DFT results

When a neutral N vacancy (site 2 of 2) in Ga4N3P (Pmn21) (32-atom cell) is calculated with r2SCAN+rVV10 (remark: doubtful: the moment doesn't fit the electron count, so bands are partly filled on this k-mesh), the net spin magnetic moment per cell is 0.500 μ_B and the maximum spin magnetic moment on a single atom is 0.034 μ_B. We ran r2SCAN+D3(BJ) on Cd_In (site 4 of 5) in In7GaAs8 (indium gallium arsenide) (Cm, no. 8) (Cd doping level: 14.3%) and found that its calculated energy of the lowest unoccupied state relative to the highest occupied state is 0.000 eV. We ran DFT-HSE06 on CoIrPt8 intermetallic (P4/m, no. 83) and found that its DOS within ~0.4 eV of E_F is 0.711 states/eV per atom, its spin polarization around the Fermi energy is -16.44 % and its maximum spin magnetic moment on a single atom is 2.529 μ_B. When La4Cu3O4S4 (I-42m, no. 121) is calculated with DFT-r2SCAN, the nearest-neighbour Cu–S distance is 2.34 Å and the nearest-neighbour La–O distance is 2.36 Å. When Ba3Sb2S4Te2 (R-3m, no. 166) is calculated with rVV10, the bulk modulus is 40 GPa. When Mg3Cu3S4Te2 (P3m1, no. 156) is calculated with DFT-r2SCAN, the a is 3.902 Å, the c is 20.46 Å, the calculated density is 3.982 g/cc, the nearest-neighbor distance averaged over all atoms is 2.392 Å, the minimum first-shell coordination distance d_min of S is 2.260 Å and the longest center-to-vertex distance in the S coordination polyhedron is 2.390 Å. We ran r2SCAN with HSE06 band edges on F_O in hexagonal InGaO3 (Wyckoff position 4f (1/3, 2/3, 0.09)) and found that its (0/+) donor level above the valence band is 3.25 eV and its (0/+) donor level below the conduction band is 0.02 eV. When BaCuAlSi2 (I-4m2) is calculated with DFT-r2SCAN, the calculated density is 4.75 g/cc. We ran r2SCAN with HSE06 band edges on an AuZn contact to 6H-SiC(0001) (remark: this method failed its lab check) and found that its n-SBH is 1.21 eV and its p-SBH is 1.70 eV. When MnGaGe (P4/nmm) is calculated with PBEsol+DMFT, the largest lasting magnetic moment of any d shell in the paramagnetic regime is 2.407 μ_B and the largest unscreened (instantaneous) d-shell local moment is 2.901 μ_B. We ran r2SCAN+U+rVV10 on K3Cr2Cl7 (potassium chromium chloride) (I4/mmm, no. 139) and found that its density of states at the Fermi energy is 0.16 per eV per atom. We ran MN15 on BaLaTe2F (P4/nmm, no. 129) and found that its calculated energy gap is 1.75 eV. We ran OFR2 on HfNb2In intermetallic (P4/mmm, no. 123) and found that its formation enthalpy is -0.07 eV/atom. We ran r2SCAN+rVV10 on Na3PaI6Br2 (C2/m, no. 12) and found that its energy above hull (E_hull) is 77 meV per atom, its E_coh per atom is 3.12 eV/atom, its calculated density is 4.38 g/cc and its formation energy per atom including spin-orbit coupling is -1.299 eV/atom. When Nb20Ge14C (P31m, no. 157) is calculated with DFT-r2SCAN, the calculated density is 8.40 g/cc, the E_coh per atom is 5.96 eV/atom and the N(E_F) is 0.428 per eV per atom. When TiW intermetallic (Cmmm, no. 65) is calculated with DFT-r2SCAN, the shear modulus μ is 56 GPa and the Young's modulus E is 154 GPa. We ran DFT-r2SCAN on FeCo5Ga4 (R-3m) (wavelength: 633, thickness: 10) and found that its smallest principal plasma frequency ħω_p is 0.45 eV, its ratio of the two largest principal plasma energies (smaller/larger) is 1, its reflectance R at λ = 633 nm is 53 %, its plasmonic figure of merit −ε′/ε″ at 633 nm is 0.00, its L* is 80 and its red–green coordinate a* is -5. When Na5CuO2Te (P4/mmm, no. 123) is calculated with DFT-PBEsol (remark: without LO-TO splitting), the maximum zone-center phonon frequency (no LO-TO splitting) is 645 cm⁻¹. We ran DFT-r2SCAN on chalcopyrite BeGeAs2 and found that its powder d_eff is 45.7 pm/V, its largest second-harmonic generation d coefficient for all-parallel polarisations is 62.4 pm/V and its nonlinear optical Miller delta δ_M is 0.044 pm/V. We ran DFT-r2SCAN on B2 NiGa (Pm-3m, no. 221) and found that its DOS within ~0.4 eV of E_F is 0.439 states/eV per atom. We ran r2SCAN+rVV10 on La4N2Te3 (Pnma, no. 62) and found that its ΔE(VB1–VB2) is 0.00 eV. When Zr2AgZn intermetallic (P4mm, no. 99) is calculated with DFT-r2SCAN, the CIE L* is 82, the a* is 1, the CIE b* is -2 and the CIE 1976 a,b chroma is 2. We ran DFT-r2SCAN on CuPt-ordered Ga2AsP and found that its volume per atom is 21.5 Å^3/atom. When a (100) slab of half-Heusler MnNiSb (F-43m, no. 216) (outermost layer half a layer of Ni, subsurface MnSb) is calculated with DFT-r2SCAN, the atom-projected moment m of the Mn atoms closest to the surface is 3.94 μ_B.